Calculated properties

HSE06 predicts that stannite CuZn2GaSe4 has a theoretical minimum direct band gap of 1.85 eV and a theoretical E_gap with SO coupling of 1.77 eV. r²SCAN predicts that the H interstitial next to Al substituting for Hf in ordered Hf0.5Zr0.5O2 (Pc) (an ordered alloy) has an E(0/+1) - E_VBM of -0.10 eV and an E(-2/0) - E_VBM of 3.57 eV.